Q: What does r²SCAN give for tetragonal LaMgNiSn<sub>2</sub> in P4/nmm?
A: The hull distance is 0.0 meV/atom, the energy of cohesion is 3.99 eV atom⁻¹, the Fermi-level density of states is 0.37 per eV per atom, the bare linear specific-heat coefficient γ<sub>b</sub> is 4.40 mJ/(mol K²), the mass density is 6.59 g cm⁻³ and the E<sub>form</sub> (SOC) is -0.630 eV atom⁻¹.

Task: estimate the r²SCAN result for triclinic Ho<sub>2</sub>Zn(SO<sub>4</sub>)<sub>2</sub>(TeO<sub>3</sub>)<sub>2</sub> in P-1.
Answer: C<sub>v</sub>(50 K) 78 J/(mol K), C<sub>v</sub>(100 K) 181 J/(mol K), C<sub>v</sub>(200 K) 300 J/(mol K), C<sub>v</sub>(298 K) 372 J/(mol K), C<sub>v</sub>(600 K) 466 J/(mol K) and C<sub>v</sub>(1000 K) 500 J/(mol K)

Task: estimate the r²SCAN result for hexagonal Ba<sub>4</sub>SrIn<sub>5</sub>Sn in P-6m2.
Answer: hull distance 50 meV/atom, energy of cohesion 2.92 eV atom⁻¹, Fermi-level density of states 0.31 per eV per atom, bare linear specific-heat coefficient γ<sub>b</sub> 7.9 mJ/(mol K²), mass density 5.66 g cm⁻³ and E<sub>form</sub> (SOC) -0.633 eV atom⁻¹

Q: What does r²SCAN give for hexagonal YMg<sub>15</sub> in P-6m2?
A: The hull distance is 25 meV/atom, the energy of cohesion is 1.86 eV atom⁻¹, the Fermi-level density of states is 0.44 per eV per atom, the bare linear specific-heat coefficient γ<sub>b</sub> is 16.8 mJ/(mol K²) and the mass density is 2.01 g cm⁻³.